Cs3Sm2HoTe6 in #12 | r2SCAN+rVV10 | cell volume (Z = 2): 948.5 Å³ | volume per atom: 39.52 Å³